Se4TeTi (Imma) was studied in r²SCAN with spin–orbit coupling (remark: The undoped crystal's own electrons and holes change the coefficient by 10 μV/K or more up to 10¹⁸ per cm³ at 300 K, up to 10¹⁹ at 600 K and up to 10²⁰ at 900 K, and the second set's often at heavier doping and lower temperature too. Those values hang on the gap, and on giving electrons and holes the same relaxation time. r2SCAN usually makes a gap too narrow. HSE06 gives these bands a gap of 0.45 eV), where its undoped conductivity over relaxation time (300 K) equals 0.067 ×10¹⁸ per Ω m s, its undoped conductivity over relaxation time (600 K) equals 0.86 ×10¹⁸ per Ω m s and its undoped conductivity over relaxation time (900 K) equals 2.7 ×10¹⁸ per Ω m s.
intermetallic ErAgSn (P6_3mc) was studied in r²SCAN with spin–orbit coupling (remark: The undoped crystal's own electrons and holes change the coefficient by 10 μV/K or more up to 10²⁰ per cm³ at 300 K, up to 10²⁰ at 600 K and up to 10²¹ at 900 K, and the second set's often at heavier doping and lower temperature too. Those values, of which some even have their sign reversed, hang on the overlap, and on giving electrons and holes the same relaxation time. r2SCAN can close a real gap. In the DFT code and without spin-orbit coupling, HSE06 gives these bands no gap), where its undoped conductivity over relaxation time (a, 300 K) equals 100 ×10¹⁸ per Ω m s, its undoped conductivity over relaxation time (a, 600 K) equals 100 ×10¹⁸ per Ω m s, its undoped conductivity over relaxation time (a, 900 K) equals 100 ×10¹⁸ per Ω m s, its undoped conductivity over relaxation time (c, 300 K) equals 39 ×10¹⁸ per Ω m s, its undoped conductivity over relaxation time (c, 600 K) equals 40 ×10¹⁸ per Ω m s and its undoped conductivity over relaxation time (c, 900 K) equals 42 ×10¹⁸ per Ω m s.
Within r²SCAN with spin–orbit coupling, Cu3Au-type Pd3Sn (remark: The undoped crystal's own electrons and holes change the coefficient by 10 μV/K or more up to 10²¹ per cm³ at 300 K, up to 10²¹ at 600 K and up to 10²¹ at 900 K, and the second set's often at heavier doping and lower temperature too. Those values hang on the overlap, and on giving electrons and holes the same relaxation time) is found to have a undoped conductivity over relaxation time (300 K) of 94 ×10¹⁸ per Ω m s, a undoped conductivity over relaxation time (600 K) of 90 ×10¹⁸ per Ω m s and a undoped conductivity over relaxation time (900 K) of 91 ×10¹⁸ per Ω m s.
Within r²SCAN with spin–orbit coupling, the copper magnesium sulfide Cu2MgS2 (P-3m1) is found to have a undoped conductivity over relaxation time (900 K) of 0.0021 ×10¹⁸ per Ω m s.
the lanthanum bismuth indium oxide La2BiInO7 (Imma) was studied in r²SCAN with spin–orbit coupling, where its undoped conductivity over relaxation time (a, 900 K) equals 0.0013 ×10¹⁸ per Ω m s, its undoped conductivity over relaxation time (b, 900 K) equals 0.00085 ×10¹⁸ per Ω m s and its undoped conductivity over relaxation time (c, 900 K) equals 0.00089 ×10¹⁸ per Ω m s.
Within r²SCAN with spin–orbit coupling, Ca2GeSe3 (Immm) is found to have a undoped conductivity over relaxation time (900 K) of 0.0027 ×10¹⁸ per Ω m s.
the tin sulfide Sn3S4 (R-3m) was studied in HSE06 with spin–orbit coupling, where its undoped conductivity over relaxation time (300 K) equals 110 ×10¹⁸ per Ω m s, its undoped conductivity over relaxation time (600 K) equals 120 ×10¹⁸ per Ω m s and its undoped conductivity over relaxation time (900 K) equals 120 ×10¹⁸ per Ω m s.
the scandium tantalum iridium antimonide ScTaIr2Sb2 (Pmn2_1) was studied in r²SCAN with spin–orbit coupling (remark: The undoped crystal's own electrons and holes change the coefficient by 10 μV/K or more up to 10¹⁹ per cm³ at 900 K, and the second set's often at heavier doping and lower temperature too. Those values hang on the gap, and on giving electrons and holes the same relaxation time. HSE06 gives these bands a gap of 1.12 eV), where its undoped conductivity over relaxation time (600 K) equals 0.0039 ×10¹⁸ per Ω m s and its undoped conductivity over relaxation time (900 K) equals 0.072 ×10¹⁸ per Ω m s.
the barium tin sulfide BaSnS3 (Pnma) was studied in r²SCAN with spin–orbit coupling (remark: The undoped crystal's own electrons and holes change the coefficient by 10 μV/K or more up to 10¹⁸ per cm³ at 900 K, and the second set's often at heavier doping and lower temperature too. Those values hang on the gap, and on giving electrons and holes the same relaxation time. r2SCAN usually makes a gap too narrow), where its undoped conductivity over relaxation time (600 K) equals 0.00014 ×10¹⁸ per Ω m s and its undoped conductivity over relaxation time (900 K) equals 0.010 ×10¹⁸ per Ω m s.
Within HSE06 with spin–orbit coupling, w-AsB is found to have a undoped conductivity over relaxation time (900 K) of 0.00022 ×10¹⁸ per Ω m s.
Within HSE06 with spin–orbit coupling, ordered Mg0.5Hg0.5Te (R3m) is found to have a undoped conductivity over relaxation time (a, 600 K) of 0.0025 ×10¹⁸ per Ω m s, a undoped conductivity over relaxation time (a, 900 K) of 0.051 ×10¹⁸ per Ω m s, a undoped conductivity over relaxation time (c, 600 K) of 0.0012 ×10¹⁸ per Ω m s and a undoped conductivity over relaxation time (c, 900 K) of 0.026 ×10¹⁸ per Ω m s.
AlPSiSr2 (P2_1/m) was studied in r²SCAN with spin–orbit coupling (remark: The undoped crystal's own electrons and holes change the coefficient by 10 μV/K or more up to 10¹⁸ per cm³ at 600 K and up to 10¹⁹ at 900 K, and the second set's often at heavier doping and lower temperature too. Those values hang on the gap, and on giving electrons and holes the same relaxation time. r2SCAN usually makes a gap too narrow. HSE06 gives these bands a gap of 0.73 eV), where its undoped conductivity over relaxation time (third, 300 K) equals 0.00019 ×10¹⁸ per Ω m s, its undoped conductivity over relaxation time (third, 600 K) equals 0.036 ×10¹⁸ per Ω m s and its undoped conductivity over relaxation time (third, 900 K) equals 0.24 ×10¹⁸ per Ω m s.
ordered Mg0.5Hg0.5Se (Pmn2_1) was studied in HSE06 with spin–orbit coupling, where its undoped conductivity over relaxation time (a, 900 K) equals 0.0022 ×10¹⁸ per Ω m s, its undoped conductivity over relaxation time (b, 900 K) equals 0.0013 ×10¹⁸ per Ω m s and its undoped conductivity over relaxation time (c, 900 K) equals 0.0014 ×10¹⁸ per Ω m s.
Hf2ZrNi4Bi2Sb2 (I-42m) was studied in r²SCAN with spin–orbit coupling (remark: The undoped crystal's own electrons and holes change the coefficient by 10 μV/K or more up to 10¹⁸ per cm³ at 600 K and up to 10¹⁹ at 900 K, and the second set's often at heavier doping and lower temperature too. Those values, of which some even have their sign reversed, hang on the gap, and on giving electrons and holes the same relaxation time. HSE06 gives these bands a gap of 0.61 eV), where its undoped conductivity over relaxation time (a, 300 K) equals 4.8e-05 ×10¹⁸ per Ω m s, its undoped conductivity over relaxation time (a, 600 K) equals 0.037 ×10¹⁸ per Ω m s, its undoped conductivity over relaxation time (a, 900 K) equals 0.43 ×10¹⁸ per Ω m s, its undoped conductivity over relaxation time (c, 300 K) equals 2.2e-05 ×10¹⁸ per Ω m s, its undoped conductivity over relaxation time (c, 600 K) equals 0.021 ×10¹⁸ per Ω m s and its undoped conductivity over relaxation time (c, 900 K) equals 0.30 ×10¹⁸ per Ω m s.
K2P2S6 (Immm) was studied in r²SCAN with spin–orbit coupling, where its undoped conductivity over relaxation time (a, 900 K) equals 0.00015 ×10¹⁸ per Ω m s, its undoped conductivity over relaxation time (b, 900 K) equals 2.1e-05 ×10¹⁸ per Ω m s and its undoped conductivity over relaxation time (c, 900 K) equals 0.00011 ×10¹⁸ per Ω m s.
Within HSE06 with spin–orbit coupling, GeHfTe4 (Cmc2_1) is found to have a undoped conductivity over relaxation time (a, 300 K) of 5.6e-06 ×10¹⁸ per Ω m s, a undoped conductivity over relaxation time (a, 600 K) of 0.0091 ×10¹⁸ per Ω m s, a undoped conductivity over relaxation time (a, 900 K) of 0.15 ×10¹⁸ per Ω m s, a undoped conductivity over relaxation time (b, 300 K) of 3.7e-06 ×10¹⁸ per Ω m s, a undoped conductivity over relaxation time (b, 600 K) of 0.0051 ×10¹⁸ per Ω m s and a undoped conductivity over relaxation time (b, 900 K) of 0.071 ×10¹⁸ per Ω m s.
AuLaSTe (R-3m) was studied in r²SCAN with spin–orbit coupling (remark: The undoped crystal's own electrons and holes change the coefficient by 10 μV/K or more up to 10¹⁹ per cm³ at 300 K, up to 10²⁰ at 600 K and up to 10²⁰ at 900 K, and the second set's often at heavier doping and lower temperature too. Those values, of which some even have their sign reversed, hang on the gap, and on giving electrons and holes the same relaxation time. r2SCAN can close a real gap), where its undoped conductivity over relaxation time (300 K) equals 2.1 ×10¹⁸ per Ω m s, its undoped conductivity over relaxation time (600 K) equals 4.8 ×10¹⁸ per Ω m s and its undoped conductivity over relaxation time (900 K) equals 7.4 ×10¹⁸ per Ω m s.
HgZn3S4 (P-43m) was studied in r²SCAN with spin–orbit coupling, where its undoped conductivity over relaxation time (900 K) equals 0.00018 ×10¹⁸ per Ω m s.
Within HSE06 with spin–orbit coupling, the barium silicide Ba3Si4 (P4_2/mnm) is found to have a undoped conductivity over relaxation time (a, 300 K) of 0.0055 ×10¹⁸ per Ω m s, a undoped conductivity over relaxation time (a, 600 K) of 0.33 ×10¹⁸ per Ω m s, a undoped conductivity over relaxation time (a, 900 K) of 1.7 ×10¹⁸ per Ω m s, a undoped conductivity over relaxation time (c, 600 K) of 0.18 ×10¹⁸ per Ω m s and a undoped conductivity over relaxation time (c, 900 K) of 0.98 ×10¹⁸ per Ω m s.
Within HSE06 with spin–orbit coupling, PtSnS (Pca21) is found to have a undoped conductivity over relaxation time (a, 600 K) of 0.00030 ×10¹⁸ per Ω m s, a undoped conductivity over relaxation time (a, 900 K) of 0.018 ×10¹⁸ per Ω m s, a undoped conductivity over relaxation time (b, 600 K) of 0.00043 ×10¹⁸ per Ω m s, a undoped conductivity over relaxation time (b, 900 K) of 0.026 ×10¹⁸ per Ω m s, a undoped conductivity over relaxation time (c, 600 K) of 0.00040 ×10¹⁸ per Ω m s and a undoped conductivity over relaxation time (c, 900 K) of 0.023 ×10¹⁸ per Ω m s.
Within r²SCAN with spin–orbit coupling, the silver gold sulfide AgAu3S2 (R-3m) is found to have a undoped conductivity over relaxation time (900 K) of 0.00035 ×10¹⁸ per Ω m s.
intermetallic SmCuPb (P6_3mc) was studied in hybrid DFT (HSE06), where its undoped conductivity over relaxation time (300 K) equals 82 ×10¹⁸ per Ω m s, its undoped conductivity over relaxation time (600 K) equals 83 ×10¹⁸ per Ω m s and its undoped conductivity over relaxation time (900 K) equals 84 ×10¹⁸ per Ω m s.
Within r²SCAN with spin–orbit coupling, the strontium magnesium bismuth fluoride SrMgBiF (P4/nmm) (remark: The undoped crystal's own electrons and holes change the coefficient by 10 μV/K or more up to 10¹⁸ per cm³ at 900 K, and the second set's often at heavier doping and lower temperature too. Those values hang on the gap, and on giving electrons and holes the same relaxation time. r2SCAN usually makes a gap too narrow. HSE06 gives these bands a gap of 0.78 eV) is found to have a undoped conductivity over relaxation time (a, 600 K) of 0.0047 ×10¹⁸ per Ω m s, a undoped conductivity over relaxation time (a, 900 K) of 0.094 ×10¹⁸ per Ω m s, a undoped conductivity over relaxation time (c, 600 K) of 0.00071 ×10¹⁸ per Ω m s and a undoped conductivity over relaxation time (c, 900 K) of 0.018 ×10¹⁸ per Ω m s.
Within r²SCAN with spin–orbit coupling, SiSe (Cmc21) (remark: The undoped crystal's own electrons and holes change the coefficient by 10 μV/K or more up to 10¹⁸ per cm³ at 600 K and up to 10¹⁹ at 900 K, and the second set's often at heavier doping and lower temperature too. Those values, of which some even have their sign reversed, hang on the gap, and on giving electrons and holes the same relaxation time. r2SCAN usually makes a gap too narrow. HSE06 gives these bands a gap of 1.01 eV) is found to have a undoped conductivity over relaxation time (300 K) of 1.5e-05 ×10¹⁸ per Ω m s, a undoped conductivity over relaxation time (600 K) of 0.016 ×10¹⁸ per Ω m s and a undoped conductivity over relaxation time (900 K) of 0.22 ×10¹⁸ per Ω m s.